First-principles data

[HSE06] hexagonal LuScO₃ (lutetium scandate) [P6₃/mmc, #194]: volume of the unit cell (Z = 2) = 132.4 Å³, volume per atom = 13.24 Å³